Calculated properties

A (100)-oriented film of W-Mo-Cr compound WMoCr (about 9 Å thick (on the ordered crystal's own axes)) was studied in PBEsol+DMFT, where its electronic specific heat coefficient equals 9.129 mJ/(mol K²).
Within PBEsol+DMFT, cubic Ni-In compound Ni2In (Fd-3m, cubic) is found to have an electronic specific heat coefficient of 17.217 mJ/(mol K²).
Within PBEsol+DMFT, tetragonal LuCo2Ge2 (lutetium cobalt germanide) (I4/mmm, tetragonal) (-3% uniaxial strain along [001]) is found to have an electronic specific heat coefficient of 11.575 mJ/(mol K²).
In the lab, NbS2 (2H, P63/mmc) shows a Sommerfeld coefficient of 18 mJ/(mol K²) (approximate value). Within PBEsol+DMFT, rhombohedral NbS2 (niobium sulfide) (R3m, rhombohedral) is found to have an electronic specific heat coefficient of 5.094 mJ/(mol K²).
rhombohedral Ti2In2N (titanium indium nitride) (R-3m, rhombohedral) was studied in PBEsol+DMFT, where its electronic specific heat coefficient equals 8.450 mJ/(mol K²).
Within PBEsol+DMFT, cubic Ru-Al compound RuAl2 (Fm-3m, cubic) is found to have an electronic specific heat coefficient of 3.285 mJ/(mol K²).
Within PBEsol+DMFT, tetragonal Co-Ni-Sn compound Co2NiSn (P4/mmm, tetragonal) is found to have an electronic specific heat coefficient of 61.92 mJ/(mol K²).
TaMoCN (Pmn21) (on the lattice of TaNbCN) was studied in PBEsol+DMFT, where its electronic specific heat coefficient equals 5.376 mJ/(mol K²).
trigonal Pd-Ni compound PdNi2 (P-3m1, trigonal) was studied in PBEsol+DMFT, where its electronic specific heat coefficient equals 73.80 mJ/(mol K²).
In experiments on AlNi3 (Pm-3m), the Sommerfeld coefficient is 10.74 ×10⁻⁴ k_B/K per atom for AlNi3 (Cu3Au type, zero field, fit with T^2 ln T spin-fluctuation term, heat capacity). Within PBEsol+DMFT, gamma′-AlNi3 is found to have an electronic specific heat coefficient of 20.024 mJ/(mol K²).
orthorhombic ZrV2S (zirconium vanadium sulfide) (Cmcm, orthorhombic) was studied in PBEsol+DMFT, where its electronic specific heat coefficient equals 5.932 mJ/(mol K²).
orthorhombic Rh-Ni compound Rh2Ni(001) (Pmmn, orthorhombic) (15.5 Å film) was studied in PBEsol+DMFT, where its electronic specific heat coefficient equals 23.661 mJ/(mol K²).
Within PBEsol+DMFT, orthorhombic Co-Ag-In-Bi compound CoAgInBi (Pmn21, orthorhombic) (-1.5% uniaxial strain along [100]) is found to have an electronic specific heat coefficient of 8.828 mJ/(mol K²).
Within PBEsol+DMFT, rhombohedral Rh-Pt-Ni-Al compound Rh2PtNiAl4 (R-3m, rhombohedral) is found to have an electronic specific heat coefficient of 11.344 mJ/(mol K²).
rhombohedral PdPt3Se8 (palladium platinum selenide) (R-3, rhombohedral) was studied in PBEsol+DMFT, where its electronic specific heat coefficient equals 14.81 mJ/(mol K²).
Within PBEsol+DMFT, orthorhombic Mo-Ir-Au compound Mo2Ir3Au3 (Pmmn, orthorhombic) is found to have an electronic specific heat coefficient of 12.864 mJ/(mol K²).
Within PBEsol+DMFT, hexagonal Ti-Zn-Ga compound TiZnGa(11-20) (P-6m2, hexagonal) (4.2 Å film) is found to have an electronic specific heat coefficient of 13.308 mJ/(mol K²).
Within PBEsol+DMFT, VAgAl2 (P4/mmm) is found to have an electronic specific heat coefficient of 4.512 mJ/(mol K²).
orthorhombic CuNa2S4Sb (Amm2, orthorhombic) (+1.5% biaxial strain in the (001) plane) was studied in PBEsol+DMFT, where its electronic specific heat coefficient equals 9.328 mJ/(mol K²).
Within PBEsol+DMFT, orthorhombic Nb-Co-Cu compound Nb6Co5Cu (Immm, orthorhombic) is found to have an electronic specific heat coefficient of 104.21 mJ/(mol K²).
tetragonal Ti-W-Cu compound Ti4WCu3 (P4/mmm, tetragonal) (-3% biaxial strain in the (100) plane) was studied in PBEsol+DMFT, where its electronic specific heat coefficient equals 38.688 mJ/(mol K²).
CuAu-type IrNb was studied in PBEsol+DMFT, where its electronic specific heat coefficient equals 3.976 mJ/(mol K²).
The (11-20) surface of RuB (P-6m2) (5.7 Å film) was studied in PBEsol+DMFT, where its electronic specific heat coefficient equals 3.168 mJ/(mol K²).
cubic RuGaGe (ruthenium gallium germanide) (F-43m, cubic) was studied in PBEsol+DMFT, where its electronic specific heat coefficient equals 4.239 mJ/(mol K²).